Simulation summary

Formula  Space group  Theory  Remark  Result
Sc2Zr2Ag intermetallic  #139  r2SCAN  -  cell volume V (10 atoms) 221.0 Å³; volume per atom 22.10 Å³
Sr3Cu2Fe2O5S2  #139  r2SCAN  -  unit cell volume (28 atoms) 402.9 Å³
CrGeN2  #194  OFR2  -  cell volume V 80.78 Å³; number of atoms in the cell 8
rock-salt InSe  Fm-3m  TPSS  -  cell volume V 204.6 Å³; number of atoms in the cell 8
Ti2CoCu intermetallic  #123  r2SCAN  -  unit cell volume 55.60 Å³; number of formula units Z 1
Zr6Pd16Ge7 (zirconium palladium germanide)  #225  r2SCAN  -  conventional cell volume (116 atoms) 1878 Å³; volume per atom 16.19 Å³
Pb2Hg3Te5 (lead mercury telluride)  #119  r2SCAN  -  unit cell volume (20 atoms) 805.4 Å³
In6Te3Se2S  P1  vdW-DF3-opt2  -  cell volume V 351.4 Å³; number of atoms in the cell 12; volume per atom 29.28 Å³
Ga4TeSeS2  #8  HSE06+D3(BJ)  -  cell volume 382.1 Å³; number of formula units Z 2; volume per atom 23.88 Å³
Si5C4Ge  #160  PBE  -  unit cell volume (hexagonal axes) 367.2 Å³; number of atoms in the cell 30
Tl3OAt  P63/mmc  HSE06  -  conventional cell volume (10 atoms) 312.0 Å³
Cd2(OH)SCl  R-3m  HSE06+D3  -  unit cell volume (hexagonal axes) 595.1 Å³; number of atoms in the cell 36
BaZrAl4Si2Ge2  #10  vdW-DF-C09  -  cell volume 212.3 Å³; number of atoms in the cell 10
Na2Co3P2Cl2  #15  PET-OMat-S (machine-learned potential)  -  unit cell volume (36 atoms) 691.4 Å³
alpha-Sn  #227  PBEsol  -  cell volume (8 atoms) 279.9 Å³
Ba3Sc2Cu2O5Te2  I4/mmm  SevenNet-0 (machine-learned potential)  -  unit cell volume 541.1 Å³; number of atoms in the cell 28; volume per atom 19.33 Å³
SnSbP2  #166  r2SCAN  -  volume of the unit cell (hexagonal axes, 12 atoms) 260.9 Å³
OsO4  C2/c  revTPSS  -  volume of the conventional unit cell (20 atoms) 515.6 Å³
SnC2O4  #15  LDA  -  volume of the conventional unit cell 353.5 Å³; number of formula units Z 4; volume per atom 12.62 Å³
Ta3Mo intermetallic  #139  PET-OMAD-S (machine-learned potential)  -  unit-cell volume (16 atoms) 271.6 Å³
AgIrO3  Pn-3  r2SCAN  -  unit cell volume (60 atoms) 772.2 Å³; volume per atom 12.87 Å³
In2PAs  #8  PBEsol  -  cell volume 428.3 Å³; number of atoms in the cell 16
Ba2CaRuO6 (barium calcium ruthenium oxide)  #87  r2SCAN  not the ground state; doubtful  cell volume 290.4 Å³; number of formula units Z 2
BaCaPt2O6  Amm2  HSE06  -  unit-cell volume 249.5 Å³; number of atoms in the cell 20
α-RuP4  #14  r2SCAN  -  cell volume (Z = 2) 154.9 Å³
Co3RuAl2  Cm  PET-OMat-S (machine-learned potential)  -  unit cell volume 146.0 Å³; number of atoms in the cell 12
SrAuAs (strontium gold arsenide)  #194  HSE06  -  cell volume 148.2 Å³; number of formula units Z 2
NbRu5CuAl5  I-4m2  HSEsol+SOC  -  cell volume V 319.4 Å³; number of atoms in the cell 24
HfTaAl3C4 (hafnium tantalum aluminum carbide)  #187  PBEsol  -  unit-cell volume 203.4 Å³; number of formula units Z 2; volume per atom 11.30 Å³
Al2SbP  I-42d  r2SCAN+rVV10  -  cell volume V 390.1 Å³; number of formula units Z 4; volume per atom 24.38 Å³
SbTe  #139  r2SCAN  -  unit cell volume (Z = 4) 255.9 Å³
Mg3Cd intermetallic  #139  r2SCAN  -  unit-cell volume 173.5 Å³; number of atoms in the cell 8